{"formula": "SrPrCuTe3", "sg": "Cmcm, no. 63", "xc": "r²SCAN+rVV10 shifted to the HSE06 gap", "refractive index at 589 nm for light polarized along a": 3.33, "refractive index nb at 589 nm": 3.24, "index of refraction along c at a wavelength of 589 nm": 3.42}
{"formula": "Sr3NbN3", "sg": "P63/m", "xc": "r²SCAN shifted to the HSE06 gap", "refractive index for 589 nm light polarised normal to the c axis": 2.60, "index of refraction along c at a wavelength of 589 nm": 2.12}
{"formula": "FrAgThS3", "sg": "Cmcm, no. 63", "xc": "r²SCAN+rVV10 shifted to the HSE06 gap", "refractive index at 589 nm for light polarized along a": 2.48, "refractive index nb at 589 nm": 2.28, "index of refraction along c at a wavelength of 589 nm": 2.48}
{"formula": "matlockite-type BaIF", "sg": "P4/nmm", "xc": "r²SCAN shifted to the HSE06 gap+SOC", "refractive index for 589 nm light polarised normal to the c axis": 1.95, "index of refraction along c at a wavelength of 589 nm": 1.93}
{"formula": "Ba3LaV3O12", "sg": "Cm", "xc": "r²SCAN shifted to the HSE06 gap", "refractive index nb at 589 nm": 2.01, "refractive index at 589 nm in a direction 43° from the a axis": 2.02, "RI at 589 nm (47° from the c axis)": 2.05}
{"formula": "KSr2NpBr8", "sg": "P2/m, no. 10", "xc": "r²SCAN+rVV10 shifted to the HSE06 gap", "n(589 nm) nearly ⊥ ab": 1.70, "refractive index nb at 589 nm": 1.72, "refractive index at 589 nm in a direction 9° from the a axis": 1.73}
{"formula": "RbTlSiS3", "sg": "C2/m", "xc": "r²SCAN+rVV10 shifted to the HSE06 gap", "refractive index at 589 nm in a direction 19° from the a axis": 2.25, "refractive index nb at 589 nm": 2.26, "RI at 589 nm (53° from the c axis)": 2.42}
{"formula": "CsIn7S9", "sg": "Pmmn", "xc": "r²SCAN+rVV10 shifted to the HSE06 gap", "refractive index at 589 nm for light polarized along a": 2.59, "refractive index nb at 589 nm": 2.58, "index of refraction along c at a wavelength of 589 nm": 2.84}
{"formula": "AgCrO2", "sg": "P2/c, no. 13", "xc": "r²SCAN+U shifted to the HSE06 gap", "index of refraction for 589 nm light polarized perpendicular to the bc-plane": 2.50, "index of refraction along c at a wavelength of 589 nm": 2.60, "refractive index nb at 589 nm": 2.60}
{"formula": "C16H10ClNO2", "sg": "P-1", "xc": "r²SCAN+rVV10 shifted to the HSE06 gap", "refractive index at 589 nm in a direction 23° from the a axis": 1.60, "RI at 589 nm (51° from the c axis)": 2.10, "RI at 589 nm (41° from the c axis)": 2.18}
{"formula": "C12H10Li2O6", "sg": "C2/c", "xc": "r²SCAN+rVV10 shifted to the HSE06 gap", "refractive index nb at 589 nm": 1.58, "RI at 589 nm (23° from the c axis)": 1.85, "refractive index at 589 nm in a direction 22° from the a axis": 2.20}
{"formula": "Li2GeTeO6", "sg": "R3, no. 146", "xc": "r²SCAN shifted to the HSE06 gap", "refractive index for 589 nm light polarised normal to the c axis": 1.86, "index of refraction along c at a wavelength of 589 nm": 1.79}
{"formula": "K2Ag2PaSe4", "sg": "C2/m, no. 12", "xc": "r²SCAN+rVV10 shifted to the HSE06 gap", "n(589 nm) nearly ⊥ ab": 2.38, "real part of the refractive index at 589 nm with the electric field 6° off the b axis": 2.51, "refractive index at 589 nm in a direction 8° from the a axis": 2.56}
{"formula": "C11H9F3N2O3", "sg": "P-1, no. 2", "xc": "r²SCAN+rVV10 shifted to the HSE06 gap", "refractive index at 589 nm in a direction 54° from the a axis": 1.54, "real part of the refractive index at 589 nm with the electric field 19° off the b axis": 1.79, "RI at 589 nm (23° from the c axis)": 1.90}
{"formula": "BaAlNbO5", "sg": "C2/c, no. 15", "xc": "r²SCAN shifted to the HSE06 gap", "refractive index at 589 nm in a direction 12° from the a axis": 2.01, "refractive index nb at 589 nm": 2.02, "RI at 589 nm (12° from the c axis)": 2.07}
{"formula": "Ca2TaMoO6", "sg": "P21/m, no. 11", "xc": "r²SCAN+U shifted to the HSE06 gap", "refractive index nb at 589 nm": 2.30, "refractive index at 589 nm in a direction 18° from the a axis": 2.44, "RI at 589 nm (18° from the c axis)": 2.47}
{"formula": "SrPdTeO6", "sg": "P312, no. 149", "xc": "r²SCAN shifted to the HSE06 gap", "refractive index for 589 nm light polarised normal to the c axis": 2.27, "index of refraction along c at a wavelength of 589 nm": 2.01}
{"formula": "CsBC", "sg": "P63/mmc, no. 194", "xc": "DFT (r2SCAN)", "remark": "doubtful", "refractive index at 589 nm": 2.828, "refractive index at 193 nm": 2.230}
{"formula": "LaGaI4", "sg": "C2/m, no. 12", "xc": "r²SCAN+rVV10 shifted to the HSE06 gap", "n (λ = 589 nm, E nearly ⊥ bc)": 2.27, "refractive index nb at 589 nm": 2.39, "RI at 589 nm (4° from the c axis)": 2.50}
{"formula": "Rb2TlVI6", "sg": "R-3, no. 148", "xc": "r²SCAN+U+rVV10 shifted to the HSE06 gap", "refractive index for 589 nm light polarised normal to the c axis": 2.36, "index of refraction along c at a wavelength of 589 nm": 2.57}
{"formula": "SrAl2O4", "sg": "Pnma, no. 62", "xc": "r²SCAN shifted to the HSE06 gap", "refractive index at 589 nm for light polarized along a": 1.82, "refractive index nb at 589 nm": 1.81, "index of refraction along c at a wavelength of 589 nm": 1.80, "observed": "SrAl2O4 (P21): refractive index = 1.663 (at 589 nm, greatest principal value)"}
{"formula": "Li2Ba6Pb3(P4O13)2(P2O7)2", "sg": "P-1, no. 2", "xc": "r²SCAN shifted to the HSE06 gap+SOC", "real part of the refractive index at 589 nm with the electric field 28° off the b axis": 1.72, "RI at 589 nm (36° from the c axis)": 1.73, "refractive index at 589 nm in a direction 47° from the a axis": 1.74}
{"formula": "C7H5N", "sg": "C2/c, no. 15", "xc": "r²SCAN+rVV10 shifted to the HSE06 gap", "RI at 589 nm (15° from the c axis)": 1.52, "refractive index at 589 nm in a direction 14° from the a axis": 1.87, "refractive index nb at 589 nm": 2.27}
{"formula": "K3Ba2NpS6", "sg": "C2/m", "xc": "r²SCAN+rVV10 shifted to the HSE06 gap", "n(589 nm, E ⊥ ab)": 2.31, "refractive index nb at 589 nm": 2.40, "refractive index at 589 nm for light polarized along a": 2.50}